Calculated properties

According to DFT (r2SCAN), TlAsClF3 in P-1 has an electron effective mass m* of 0.91 mₑ. At the DFT (r2SCAN) level, SrCa3S4 in Cmmm shows a high-frequency dielectric constant ε∞ of 4.51, a lattice contribution to the permittivity ε_latt of 6.54, a n of 2.12, a birefringence magnitude of 0.001, a below-bandgap Fresnel reflectance of 0.129 and a clamped-ion polarisability of 24.9 Å³ per formula unit. According to DFT (r2SCAN), B2PSb in P-4m2 has a lowest q = 0 optical phonon frequency ν_opt (minus sign if imaginary) of 215.0 1/cm. According to DFT (r2SCAN), ZrNb3 in Immm has a Zr 4d PDOS per atom integrated over occupied states of 3.0, a barycentre of the filled part of the Zr 4d band referenced to the Fermi energy of -1.56 eV, a Nb 4d PDOS per atom integrated over occupied states of 4.3 and a barycentre of the filled part of the Nb 4d band referenced to the Fermi energy of -1.54 eV. According to DFT (r2SCAN), YPt9In2 in P4/mmm has an imaginary part of the interband dielectric function at 0.5 eV of 37, an imaginary part of the interband dielectric function at 0.75 eV of 63, an imaginary part of the interband dielectric function at 1 eV of 47, an imaginary part of the interband dielectric function at 1.25 eV of 26, an imaginary part of the interband dielectric function at 1.5 eV of 22 and an imaginary part of the interband dielectric function at 2 eV of 34. At the DFT (r2SCAN) level, CaHfNi10 in Pmmm shows a Vzz at the Ca nucleus of 2.54 ×10²¹ V/m², a quadrupole asymmetry parameter for calcium of 0.02, a magnitude of CQ(Ca) of 2.50 MHz, a highest Ca NQR frequency of 0.536 MHz, a Vzz at the Hf nucleus of 24.4 ×10²¹ V/m² and a quadrupole asymmetry parameter for hafnium of 0.15. According to r2SCAN shifted to the HSE06 gap with spin–orbit coupling, Rb2BiWO4(PO4) in Ibca has a direct absorption edge (α = 1 μm⁻¹) of 4.83 eV, a calculated optical absorption onset relative to Eg of 0.08 eV, a direct absorption edge (α = 10 μm⁻¹) of 4.87 eV, an α_direct at λ = 589 nm of 0.00 per μm and an ideal solar cell efficiency for a 0.5 μm thick absorber with direct absorption only of 0.0 %. At the DFT (r2SCAN) level, a Ga-for-Si substitution (Ga_Si) in Sc7Si2Te2 in Imm2 (1-in-6 replacement) shows an a-axis lattice constant of 4.011 Å, a b-axis lattice constant of 13.79 Å, a unit cell dimension c of 8.847 Å, an average distance from the dopant site to its 9 nearest neighbors of 2.908 Å and an atomic volume change ΔΩ/Ω0 of 0.423 %. According to DFT (r2SCAN), ScHfCuZn in P4mm has a ρλ along the c-axis of 11.11 10⁻¹⁶ Ω m². According to r2SCAN+U, CoGeAsO6 in C2/c has an electron eff. mass (2° off the (100) normal) of 4.1 mₑ, an electron effective mass along b of 5.8 mₑ and an electron mass 2° off the c-axis of 34 mₑ. At the DFT (r2SCAN) level, Y6As2P3S in C2/m shows a nearest-neighbour Y–P distance of 2.81 Å, a nearest-neighbour Y–As distance of 2.86 Å and a nearest-neighbour Y–S distance of 2.88 Å. At the DFT (r2SCAN) level, CeTm3S6 in P21/m shows a shear modulus of 37.4 GPa, a tensile modulus of 96.9 GPa, a Poisson's coefficient ν of 0.30, a density of 6.06 g/cc, a K of 78.4 GPa and an elastic anisotropy (universal index) of 0.27. According to DFT (r2SCAN), TbCo2Si2 in I4/mmm has a CIELAB lightness of 71, an a* (CIELAB colour) of 5, a colour coordinate b* of 1 and a metric chroma C*ab of 5. According to DFT (r2SCAN), Y2CoZn in P4/mmm has a reflection dip wavelength λ_dip of 520 nm and a minimum reflectance of the dip of 41 %. At the DFT (r2SCAN) level, Ba3Er2Cu2PtO10 in C2/m shows a vibrational contribution to the free energy at 50 K of 53 meV/atom, a vibrational contribution to the free energy at 100 K of 51 meV/atom, a vibrational contribution to the free energy at 200 K of 38 meV/atom, a vibrational contribution to the free energy at 298 K of 16 meV/atom, a vibrational contribution to the free energy at 600 K of -88 meV/atom and a vibrational contribution to the free energy at 1000 K of -282 meV/atom. According to r2SCAN+rVV10, BaLaTe2 in R-3m has a volume of 37.7 A^3/atom. According to hybrid DFT (HSE06), KGa(SeO3)2 in Pnma has a calculated band gap of 5.13 eV. At the r2SCAN+rVV10 level, In2CrGeSe6 in C2/c shows a hole band mass in a direction inclined at 16° to [001] of 1.8 mₑ, a hole mass 16° off the bc-plane normal of 2.0 mₑ and a hole effective mass along b of 2.8 mₑ. According to DFT (r2SCAN), CaV2B6 in Immm has a real part of the dielectric function at 633 nm of -1.0 and an imaginary dielectric function ε2(633 nm) of 17. According to DFT (r2SCAN), the (011) face of La7GdO12 in I212121 (LaO2 termination above O, 2 La, O, LaO2 and La4O6, from the bulk band edges) has a surface ionization potential (IP) of 4.47 eV. At the hybrid DFT (HSE06) level, Sn2Bi2Te4S in Cm (remark: doubtful: it includes the strain energy of another functional's geometry) shows an energy relative to the composition-weighted average of Sn2Bi2Te5 and Sn2Bi2S5 in their Cm forms of 31.72 meV/atom. According to DFT (r2SCAN), Au3P11 in Cm (remark: signs depend on the cell's orientation) has a second-order nonlinear coefficient d32 of 60.1 pm/V, a second-order nonlinear coefficient d11 of -50.9 pm/V, a second-order nonlinear coefficient d33 of -44.9 pm/V, a second-order nonlinear coefficient d13 of 2.84 pm/V, a second-order nonlinear coefficient d31 of -1.94 pm/V and a second-order nonlinear coefficient d12 of -0.95 pm/V. According to PET-OMat-S (machine-learned potential), MgCd2HgS4 in P3m1 has an enthalpy of formation of -0.70 eV per atom. At the DFT (r2SCAN) level, CsRb3K2F6 in C2/m shows a m*h (∥ [10−1]) of 1.6 mₑ and a m*h (∥ [101]) of 47 mₑ.